r²SCAN predicts that TiMo (space group Imma) has a per-atom electron population of the occupied Ti(3d) states of 2.8, an occupied Ti 3d band centre relative to E_F of -1.41 eV, a per-atom electron population of the occupied Mo(4d) states of 5.4 and an occupied Mo 4d band centre relative to E_F of -1.94 eV.

r²SCAN predicts that CaRuBO₅ (space group C2/c) has a per-atom electron population of the occupied Ru(4d) states of 5.6, an occupied Ru 4d band centre relative to the VBM of -4.23 eV, a per-atom electron population of the occupied B(2p) states of 1.0, an occupied B 2p band centre relative to the VBM of -5.54 eV, a per-atom electron population of the occupied O(2p) states of 4.9 and an occupied O 2p band centre relative to the VBM of -3.39 eV.

r²SCAN+rVV10 predicts that C₁₆H₈Cl₃Cu₂N₄S₄Se₄ (space group P-1) has a per-atom electron population of the occupied H(1s) states of 0.6, an occupied H 1s band centre relative to E_F of -7.68 eV, a per-atom electron population of the occupied Se(4p) states of 3.7, an occupied Se 4p band centre relative to E_F of -4.64 eV, a per-atom electron population of the occupied S(3p) states of 3.7 and an occupied S 3p band centre relative to E_F of -5.27 eV.

r²SCAN gives Ni₇AlSn₂As₂ (space group I4/mmm) a per-atom electron population of the occupied Ni(3d) states of 8.9, an occupied Ni 3d band centre relative to E_F of -1.94 eV, a per-atom electron population of the occupied Al(3p) states of 2.5, an occupied Al 3p band centre relative to E_F of -3.99 eV, a per-atom electron population of the occupied Sn(5s) states of 1.6 and an occupied Sn 5s band centre relative to E_F of -7.18 eV.

r²SCAN+rVV10 gives Ba₂CePaS₆ (space group P2₁/c) a per-atom electron population of the occupied Pa(5f) states of 1.6, an occupied Pa 5f band centre relative to the VBM of -2.79 eV, a per-atom electron population of the occupied S(3p) states of 4.8 and an occupied S 3p band centre relative to the VBM of -3.20 eV.

r²SCAN+rVV10 gives EuYb₂SbBr₃ (space group P4/mmm) a per-atom electron population of the occupied Yb(4f) states of 13.9, an occupied Yb 4f band centre relative to E_F of -0.24 eV, a per-atom electron population of the occupied Sb(5s) states of 1.3, an occupied Sb 5s band centre relative to E_F of -9.66 eV, a per-atom electron population of the occupied Sb(5p) states of 3.9 and an occupied Sb 5p band centre relative to E_F of -2.66 eV.

r²SCAN+rVV10 predicts that Cs₃Ta₂S₁₁ (space group P2₁/c) has a per-atom electron population of the occupied Cs(5p) states of 6.0, an occupied Cs 5p band centre relative to the VBM of -7.97 eV, a per-atom electron population of the occupied Ta(5d) states of 3.7, a per-atom electron population of the occupied S(3p) states of 4.4 and an occupied S 3p band centre relative to the VBM of -2.99 eV.

r²SCAN gives La₂Ge₂Si (space group C2/m) a per-atom electron population of the occupied Ge(4p) states of 2.8, an occupied Ge 4p band centre relative to E_F of -2.80 eV, a per-atom electron population of the occupied Si(3p) states of 2.7 and an occupied Si 3p band centre relative to E_F of -3.60 eV.